[LDA] BaHf₂O₆Sr (P4/mmm, no. 123): cell volume (10 atoms) = 137.7 Å³, volume per atom = 13.77 Å³
[r2SCAN] Ga₄N₁₃P₃Si₃ (P4̄3n, no. 218): cell volume (Z = 2) = 516.1 Å³
[PET-OMat-S (machine-learned potential)] LaPuBr6 (P-3): cell volume (Z = 2) = 501.5 Å³
[r2SCAN+rVV10] ZrRu2O7 (P21): cell volume (Z = 4) = 444.4 Å³
[r2SCAN] AgPt₄Sr (F4̄3m, no. 216): cell volume = 444.3 Å³, number of formula units Z = 4
[PBEsol] InGaAsP (Pmm2): cell volume = 95.81 Å³, number of atoms in the cell = 4
[B3LYP] La₅Si₃ (I4/mcm, no. 140): cell volume (32 atoms) = 941.8 Å³
[r2SCAN] Cu₂O₅Sr₃ (Immm, no. 71): cell volume (20 atoms) = 279.0 Å³
[vdW-DF-cx] thorium dodecaboride (Fm3̄m, no. 225): cell volume = 438.3 Å³, number of formula units Z = 4, volume per atom = 8.429 Å³
[r2SCAN+rVV10] Al3NO3 (R-3m): cell volume (hexagonal axes, 42 atoms) = 379.7 Å³, volume per atom = 9.040 Å³
[PET-OMat-S+D3(BJ) (machine-learned potential)] antiperovskite Ca₃OSn: cell volume (Z = 1) = 109.3 Å³
[r2SCAN+rVV10] H₅Mo₂N₈O₂Re₃ (Cm, no. 8): cell volume = 365.2 Å³, number of formula units Z = 2, volume per atom = 9.130 Å³
[PBE] As₂O₇Si (P2₁/c, no. 14): cell volume (20 atoms) = 221.4 Å³
[MACE-MPA-0 (machine-learned potential)] MgNi₆ScTi₄ (I4/mmm, no. 139): cell volume (Z = 2) = 342.7 Å³, volume per atom = 14.28 Å³
[SevenNet-l3i5 (machine-learned potential)] AcCsSe₂ (P6₃/mmc, no. 194): cell volume = 314.3 Å³, number of formula units Z = 2, volume per atom = 39.28 Å³
[PBEsol] Nb5MoRu4 (P4/mmm): cell volume = 156.1 Å³, number of atoms in the cell = 10
[r2SCAN] La₃OZn (Pm3̄m, no. 221): cell volume = 126.6 Å³, number of formula units Z = 1, volume per atom = 25.33 Å³
[vdW-DF-C09] Ir₂Mg₃ (P3̄m1, no. 164): cell volume = 90.31 Å³, number of atoms in the cell = 5, volume per atom = 18.06 Å³
[LDA] GaSbSn (P3̄m1, no. 164): cell volume = 179.6 Å³, number of atoms in the cell = 6, volume per atom = 29.93 Å³
[r2SCAN] Al₆LaRh (P4/mmm, no. 123): cell volume = 153.8 Å³, number of atoms in the cell = 8, volume per atom = 19.22 Å³
[PET-MAD-S 1.6 (machine-learned potential)] AgAl (P2/m, no. 10): cell volume (Z = 3) = 98.62 Å³
[PBE] GeO₃Si (Amm2, no. 38): cell volume = 121.8 Å³, number of atoms in the cell = 10
[LDA] LaN₂OTa (P4mm, no. 99): cell volume (5 atoms) = 65.86 Å³
[r2SCAN] LaOSn (P4/nmm, no. 129): cell volume = 140.8 Å³, number of atoms in the cell = 6
[PBE] Ba2TiSnO6 (Fm-3m): cell volume = 550.9 Å³, number of atoms in the cell = 40
[PET-OMat-S (machine-learned potential)] HZO (I4₁/a, no. 88): cell volume = 273.6 Å³, number of atoms in the cell = 24
[r2SCAN] strontium trisulfide (Pc, no. 7): cell volume = 201.5 Å³, number of atoms in the cell = 8
[PBEsol] rock-salt yttrium monosulfide: cell volume (8 atoms) = 162.7 Å³
[WC] Sr2ZrTiO6 (I4/m): cell volume = 254.8 Å³, number of atoms in the cell = 20, volume per atom = 12.74 Å³
[r2SCAN] BeBrCl₃Li₂ (R3̄, no. 148): cell volume (hexagonal axes) = 3033 Å³, number of formula units Z = 18
[r2SCAN+U] VO (P63/mmc): cell volume = 39.92 Å³, number of atoms in the cell = 4, volume per atom = 9.980 Å³
[SevenNet-0 (machine-learned potential)] HfMo₂N₃ (P3̄m1, no. 164) (remark: doubtful: it relaxed to a cell whose proportions differ from the given one's by over 8%): cell volume = 64.20 Å³, number of formula units Z = 1, volume per atom = 10.70 Å³